First-principles data

Q: What does r2SCAN+rVV10 with HSE06 band edges give for a fluorine atom occupying a tellurium lattice site in trigonal YCuTe2 (P3m1, #156) (1b site (1/3, 2/3, 0.75), under the growth conditions most favorable for the defect)?
A: The E_form at the VBM (q = +1) is 1.39 eV, the E_form at the VBM (q = 0) is 2.49 eV and the E_form at the VBM (q = -1) is 3.80 eV.

Task: estimate the r2SCAN with HSE06 band edges result for a sulfur atom occupying an oxygen lattice site in aragonite calcium carbonate (Pnma, #62) (4c position, (x, y, z) = (0.1, 0.25, 0.58), growth chemical potentials minimizing the defect's E_form) (remark: further charges may be stable).
Answer: E_form at the VBM (q = 0) 1.40 eV

Task: estimate the r2SCAN with HSE06 band edges result for a beryllium-site vacancy in orthorhombic HgBeSe2 (Pna21, #33) (under the most favorable growth conditions for the defect).
Answer: E_form at the VBM (q = +4) 0.91 eV, E_form at the VBM (q = +3) 0.73 eV, E_form at the VBM (q = +2) 0.60 eV, E_form at the VBM (q = +1) 1.32 eV, E_form at the VBM (q = 0) 1.41 eV and E_form at the VBM (q = -1) 1.90 eV

Q: What does r2SCAN+rVV10 with HSE06 band edges give for a copper atom occupying a magnesium lattice site in trigonal magnesium bismuthide (2d position, fractional coordinates 1/3, 2/3, 0.37, growth conditions that best promote this defect)?
A: The E_form at the VBM (q = 0) is 0.79 eV and the E_form at the VBM (q = -1) is 0.79 eV.

Q: What does r2SCAN with HSE06 band edges give for a nitrogen atom occupying an oxygen lattice site in stillwellite-type LaSiBO5 (P31, #144) (Wyckoff 3a (0.33, 0.14, 0.31), at the chemical potential limit that most favors the defect)?
A: The E_form at the VBM (q = +1) is 2.26 eV, the E_form at the VBM (q = 0) is 2.71 eV and the E_form at the VBM (q = -1) is 4.69 eV.

Task: estimate the r2SCAN with HSE06 band edges result for a hydrogen interstitial in monoclinic Ag4CdSi2S7 (Cc, #9) (under the most favorable growth conditions for the defect).
Answer: E_form at the VBM (q = +1) 0.30 eV and E_form at the VBM (q = -1) 2.92 eV

Task: estimate the r2SCAN with HSE06 band edges result for a chlorine atom occupying a sulfur lattice site in orthorhombic BaCu4S3 (Cmcm, #63) (8f site at (0, 0.35, 0.55), most favorable growth conditions for the defect) (remark: further charges may be stable; The perfect crystal gains by a distortion that a defect or a carrier set off in another calculation, so it is probably unstable at 0 K, and these numbers are for the undistorted form).
Answer: E_form at the VBM (q = +1) 0.76 eV and E_form at the VBM (q = -1) 2.98 eV

Q: What does r2SCAN+rVV10 with HSE06 band edges give for a lanthanum atom occupying a calcium lattice site in olivine-type Ca2SiSe4 (4c position, (x, y, z) = (0.23, 0.25, 0.48), growth chemical potentials minimizing the defect's E_form)?
A: The E_form at the VBM (q = +1) is -0.96 eV.

Task: estimate the r2SCAN with HSE06 band edges result for magnesium on the potassium site in tetragonal K2MgH4 (I4/mmm, #139) (chemical potentials set by the host's decomposition products).
Answer: E_form at the VBM (q = +1) -1.30 eV, E_form at the VBM (q = 0) 2.01 eV and E_form at the VBM (q = -1) 5.63 eV

Task: estimate the r2SCAN with HSE06 band edges result for a nitrogen atom occupying an oxygen lattice site in orthorhombic K2CdO2 (Pbcn, #60) (under the most favorable growth conditions for the defect).
Answer: E_form at the VBM (q = +1) 2.15 eV, E_form at the VBM (q = 0) 2.97 eV and E_form at the VBM (q = -1) 5.29 eV

Q: What does r2SCAN+rVV10 with HSE06 band edges give for Al on Ge's site in Cu2CdGeTe2Se2 (C2) (in the growth that favours it most)?
A: The E_form at the VBM (q = 0) is 0.92 eV and the E_form at the VBM (q = -1) is 0.96 eV.

Task: estimate the r2SCAN with HSE06 band edges result for the tellurium self-interstitial in rhombohedral MoTeO6 (R-3, #148) (chemical potentials set by the host's decomposition products) (remark: further charges may be stable).
Answer: E_form at the VBM (q = +6) -11.67 eV, E_form at the VBM (q = +4) -7.65 eV and E_form at the VBM (q = +2) -2.23 eV